{"compound": "Mg3Pd2Pt", "space_group": "P-3m1", "method": "r²SCAN", "average Bader charge of Mg [e]": 1.60, "average Bader charge of Pd [e]": -1.37, "average Bader charge of Pt [e]": -2.06}
{"compound": "ScMgAl4", "space_group": "F-43m", "method": "r²SCAN", "average Bader charge of Sc [e]": 1.39, "average Bader charge of Mg [e]": 1.55, "average Bader charge of Al [e]": -0.74}
{"compound": "CsYCdI6", "space_group": "P312", "method": "r2SCAN+rVV10", "average Bader charge of Cs [e]": 0.85, "average Bader charge of Y [e]": 1.99, "average Bader charge of Cd [e]": 0.93, "average Bader charge of I [e]": -0.63}
{"compound": "CmP3O9", "space_group": "C222_1", "method": "r²SCAN", "mean net Bader charge per curium atom [e]": 2.35, "average Bader charge of P [e]": 3.89, "average Bader charge of O [e]": -1.56}
{"compound": "HfGeS4", "space_group": "Cmc2_1", "method": "r2SCAN+rVV10", "average Bader charge of Hf [e]": 2.10, "average Bader charge of Ge [e]": 0.81, "average Bader charge of S [e]": -0.73}
{"compound": "Ba4SrNb3O12", "space_group": "Im-3m", "method": "r²SCAN", "average Bader charge of Ba [e]": 1.60, "average Bader charge of Sr [e]": 1.54, "average Bader charge of Nb [e]": 2.71, "average Bader charge of O [e]": -1.34}
{"compound": "IrCuGe4", "space_group": "I4/mcm", "method": "r²SCAN", "average Bader charge of Ir [e]": -0.98, "average Bader charge of Cu [e]": 0.17, "average Bader charge of Ge [e]": 0.20}
{"compound": "Bi11Co2O20", "space_group": "P1", "method": "r2SCAN+U", "average Bader charge of Bi [e]": 1.89, "average Bader charge of Co [e]": 1.66, "average Bader charge of O [e]": -1.21}